When Sc2Mg (P-3m1) is calculated with DFT (r2SCAN), the DOS(EF) is 0.56 per eV per atom.
We ran DFT (r2SCAN) on AgAu₂O₄ (I4₁/a, tetragonal) (evaluated at temperature T = 300 K) and found that its κ_lat is 15 W m-1 K-1, its kL (no isotope scattering) is 15 W m-1 K-1, its phonon thermal conductivity for a grain size of 100 nm is 8.3 W m-1 K-1, its lattice thermal diffusivity is 6.1 mm²/s, its isochoric heat capacity per unit volume is 2.52 MJ/(m³ K) and its Cv-weighted anharmonic phonon linewidth as % of frequency is 0.82.
When Ce₃PuO₈ (R-3m, rhombohedral) is calculated with r²SCAN+U, the net magnetization is 0.29 T.
When Li₂SnN₂ (P-3m1, trigonal) is calculated with DFT (r2SCAN), the shortest Li–N distance is 2.06 Å and the shortest Sn–N distance is 2.25 Å.
When La₂CeNiPt₂Sn₃ (Amm2, orthorhombic) is calculated with DFT (r2SCAN), the number of 4f electrons per cerium atom in filled states is 1.2, the mean energy of the filled cerium 4f states measured from the Fermi level is -0.43 eV, the number of 3d electrons per nickel atom in filled states is 8.9, the mean energy of the filled nickel 3d states measured from the Fermi level is -2.00 eV, the number of 5d electrons per platinum atom in filled states is 8.9 and the mean energy of the filled platinum 5d states measured from the Fermi level is -3.59 eV.
When Na₃AcNp₂Te₆ (C2/m, monoclinic) is calculated with r²SCAN+rVV10, the net magnetization is 0.23 T.
When Sr₃MoO₆ (P2₁/c, monoclinic) is calculated with DFT (r2SCAN), the distance to the convex hull is 13 meV atom⁻¹, the energy of cohesion is 5.67 eV atom⁻¹ and the density is 5.14 g/cm³.
We ran r²SCAN+U on Sr₄Mn₃O₁₀ (Cmce, orthorhombic) and found that its number of 3d electrons per manganese atom in filled states is 4.8, its DOS-weighted average of E − E_VBM over occupied Mn 3d states is -3.70 eV, its number of 2p electrons per oxygen atom in filled states is 5.1 and its DOS-weighted average of E − E_VBM over occupied O 2p states is -2.21 eV.
We ran DD-RSH-CAM on In₂SSe₂ (Imm2, orthorhombic) and found that its theoretical min. direct gap is 2.026 eV.
When an As-on-Sb substitution in MgTa₂Ir₃Sb₃ (Cc, monoclinic) (Wyckoff position 4a at (0.27, 0.42, 0.75), chemical potentials most favourable to the defect) is calculated with r²SCAN with HSE06 band edges, the ΔHf (EF = E_VBM + Eg/2) is 0.30 eV.
When AlAgSeS (P3m1, trigonal) is calculated with DFT (r2SCAN), the average electron effective mass is 0.17 m_0.
We ran r²SCAN+rVV10 on the HgP₂ (0001) surface (P6₃/mmc, hexagonal) (outermost layer a half layer of Hg, subsurface P) and found that its mean of the two principal surface stresses (tension positive) is 0.1 N/m.
We ran r²SCAN+U on Zn₂CrWO₆ (P2₁/c, monoclinic) and found that its distance to the convex hull is 102 meV atom⁻¹ and its density is 7.57 g/cm³.
When fcc Au(100) with a cubic MgAu(100) overlayer is calculated with r²SCAN+rVV10, the ideal work of separation is 2.59 J m⁻², the closest atomic contact across the interface is 2.62 Å and the contact potential difference is -1.74 eV.
When the 119Sn Mössbauer effect in YbRhSn (P-62m, hexagonal) is calculated with DFT (r2SCAN), the Sn isomer shift δ (vs. CaSnO₃ or SnO₂) is 1.78 mm/s, the nuclear quadrupole splitting of Sn is -0.12 mm/s, the main component Vzz of the EFG tensor at Sn is 1.45 ×10²¹ V/m² and the (Vxx − Vyy)/Vzz at the Sn site is 0.42.
When Ca₃Si (Pnma, orthorhombic) is calculated with DFT (r2SCAN), the CIELAB lightness L* is 79, the CIELAB a* (+ red, − green) is -1, the CIE b* is 7 and the chroma C* is 7.
When RhGa₆ (C2/c, monoclinic) is calculated with DFT (r2SCAN), the absorption cross section per unit volume of a small sphere in water from 400 to 700 nm is 9.0 μm²/μm³ and the absorption cross section per unit volume of a small sphere in water from 700 to 1350 nm is 2.9 μm²/μm³.
We ran r²SCAN and r²SCAN+rVV10 on InAsSe₃ (Cmc2₁, orthorhombic) and found that its na is 3.878, its refractive index nb (E ∥ b) is 2.993 and its refractive index for light polarized along the c axis is 3.450.
We ran DFT-PBEsol on Ag₃TaSSe₃ (R3m, rhombohedral) and found that its theoretical energy band gap is 1.47 eV.
We ran r²SCAN shifted to the HSE06 gap on KCmO₂ (R-3m, rhombohedral) and found that its direct optical absorption onset E_onset at 1 μm⁻¹ is 4.28 eV, its theoretical absorption onset relative to the band gap is 0.26 eV, its direct optical absorption onset E_onset at 10 μm⁻¹ is 4.66 eV, its linear absorption coefficient (direct transitions, 589 nm) is 0.00 per μm and its maximum theoretical PV efficiency for a 0.5-micrometer-thick absorber (direct absorption only) is 0.0 %.
We ran hybrid DFT (HSE06) on Na₃LiCuTeO₆ (C2, monoclinic) and found that its largest sphere-integrated Cu moment magnitude is 0.75 μB.
We ran hybrid DFT (HSE06) on TlMnFeS₃ (P-1, triclinic) and found that its theoretical energy band gap is 0.00 eV.
When Y4InTe3 (Pm-3m) is calculated with DFT (r2SCAN), the mean specific surface energy of the Wulff polyhedron is 0.53 J m⁻², the area fraction of the dominant facet family in the Wulff shape is 100 %, the equilibrium morphology flatness is 1, the elongation of the equilibrium crystal habit is 1, the sphericity of the Wulff shape is 0.81 and the formation energy of a 5-nanometer particle is -1.187 eV atom⁻¹.
We ran WC on germanium carbide (R-3m, rhombohedral) ((0001) biaxial strain, ε = -1.5%) and found that its theoretical min. direct gap is 2.017 eV.
We ran r²SCAN+rVV10 on amorphous 84.4HfO₂-15.6Ta₂O₅ (mol%) (remark: a learned potential made the glass) and found that its density is 9.164 g/cm³, its Young's modulus E is 141.488 GPa, its average cation CN is 6.388, its average distance between bonded atoms is 2.079 Å and its formation energy E_f is -3.523 eV atom⁻¹.
We ran hybrid DFT (HSE06) on NbPd (P4/mmm, tetragonal) and found that its cell volume per atom is 15.9 Å³/atom.
We ran HSE06+SOC on electrons in YBi3V4O16 (C222) and found that its largest ratio of power factor to scattering time at 300 K is 14 ×10¹⁰ W/(m K² s), its largest ratio of power factor to scattering time at 600 K is 23 ×10¹⁰ W/(m K² s) and its largest ratio of power factor to scattering time at 900 K is 29 ×10¹⁰ W/(m K² s).
We ran DFT (r2SCAN) on ordered Zr₀.₅Ti₀.₅O₂ (Cmmm, orthorhombic) and found that its number of 4d electrons per zirconium atom in filled states is 1.7, its DOS-weighted average of E − E_VBM over occupied Zr 4d states is -3.57 eV, its number of 3d electrons per titanium atom in filled states is 1.9, its DOS-weighted average of E − E_VBM over occupied Ti 3d states is -3.46 eV, its number of 2p electrons per oxygen atom in filled states is 4.9 and its DOS-weighted average of E − E_VBM over occupied O 2p states is -2.55 eV.
When La₂RhGe₆ (P-3m1, trigonal) is calculated with DFT (r2SCAN), the plasma energy is 4.34 eV, the rms Fermi velocity ⟨v_F²⟩^(1/2) is 7.04 ×10⁵ m/s, the resistivity–mean free path product (ρλ) is 19.5 ×10⁻¹⁶ Ω m², the minimum plasma frequency is 3.65 eV, the maximum plasma energy ħω_p is 4.64 eV and the ρλ along the most favorable axis is 17.6 ×10⁻¹⁶ Ω m².
When Zr₃Mn₈In (P3m1, trigonal) is calculated with DFT (r2SCAN), the mean Zr Bader volume is 16.0 Å3, the mean Mn Bader volume is 16.1 Å3 and the mean In Bader volume is 21.4 Å3.
We ran GFN1-xTB (tight binding) on 15R-SiC (R3m) (+0.8% uniaxial strain along [1-100]) and found that its hole effective mass mh* harmonically averaged over directions is 1.094 m_0, its strain energy per atom is 0.788 meV atom⁻¹ and its longitudinal stress in uniaxial tension (+) or compression (−) is 2.795 GPa. When unstrained SiC (α, P63mc) is measured, the hole mass is 1 m_e (weighted average).
When CuMg₂GaSe₄ (I-42m, tetragonal) is calculated with hybrid DFT (HSE06), the theoretical direct band gap is 2.21 eV.